DFT results

We ran MACE-MPA-0 (machine-learned potential) on IrRh5 (space group C2/m) and found that its unit cell volume is 170.1 Å³ and its number of formula units Z is 2.
We ran rVV10 on ordered Hf0.75Zr0.25S0.5SeTe0.5 (space group No. 8) and found that its conventional cell volume is 647.5 Å³ and its number of atoms in the cell is 24.